Simulation summary

We ran HSE06 hybrid DFT on a random alloy of YV0.25Mn0.75O3 (Pnma) and found that its theoretical electronic band gap is 1.5 eV. We ran r2SCAN meta-GGA on monoclinic Zr2RhGa2 (C2/m) and found that its imaginary part of the interband dielectric function at 3 eV is 14 and its imaginary part of the interband dielectric function at 5 eV is 8.3. When rhombohedral Cd2P2Se6 (R-3) (evaluated at temperature T = 300 K) is calculated with r²SCAN+rVV10, the phonon frequency at 50% of cumulative κ_lat (grain size 100 nm) is 38 1/cm and the phonon frequency at 90% of cumulative κ_lat (grain size 100 nm) is 106 1/cm. We ran HSE06 hybrid DFT on orthorhombic Na2LiGaP2 (Cmce) and found that its theoretical electronic band gap is 2.2 eV. When AlPS4 (P-42c) (at 600 K) is calculated with r²SCAN+rVV10, the force from third-order IFCs as % of that from second-order IFCs at classical thermal displacements is 22, the four-phonon share of heat-carrying phonon scattering in per cent is 31 and the wave-like tunneling share of κL in percent is 15. We ran r²SCAN+rVV10 on triclinic Hg(HF)2(AsF6)2 (P-1) and found that its convex hull distance ΔE_hull is 1 meV/atom, its energy of cohesion is 3.34 eV per atom, its volumetric mass density is 4.32 g/cm³ and its SOC-corrected formation energy is -2.077 eV per atom. We ran r2SCAN meta-GGA on CaAgAuAl2 (Imm2) and found that its spectral extent of optical hyperbolicity is 0.00 eV and its mean imaginary part of the interband dielectric function from 800 to 2500 nm is 25. When fluorite-type PtAl2(100) surface (Fm-3m) (top layer Pt, then 2 Al and, on the other side, top layer 2 Al, then Pt) is calculated with r2SCAN meta-GGA, the mean surface excess energy per unit area is 1.78 J/m² and the isotropic part of the mean tensile surface stress is 1.0 N/m. When cubic Zr3MnO (Pm-3m) (uniaxial strain ∥ [110]: -3%, transverse dimensions constant) is calculated with PBEsol+U, the near-Fermi-level density of states (DOS, window half-width ≈ 0.2 eV) is 0.923 states/eV per atom, the spin polarization near the Fermi level is -31.04 % and the maximum local spin moment is 4.253 μB. We ran HSE06 hybrid DFT on monoclinic Co2P2O7(010) surface (P21/c) (9.7 Å slab) (remark: not the ground state) and found that its avg. NN distance rNN is 1.607 angstrom, its vertical distance between the film's topmost and bottommost nuclei is 8.944 angstrom and its smallest interatomic separation is 1.507 angstrom. When monoclinic CaWF5 (C2/c) is calculated with r²SCAN+U and HSE06, the electronic part of the relative permittivity (εel) is 2.22, the ε_ionic is 3.05, the index of refraction (n) is 1.49, the birefringence magnitude is 0.025, the electronic zero-frequency reflectivity R(0) is 0.039 and the optical polarizability is 7.70 Å³ per formula unit. When tetragonal TiRh5Ga2 (I4/mmm) is calculated with r2SCAN meta-GGA, the nearest-neighbour Rh–Ga distance is 2.56 angstrom, the minimum Rh–Rh interatomic distance is 2.71 angstrom and the nearest-neighbour Ti–Rh distance is 2.71 angstrom.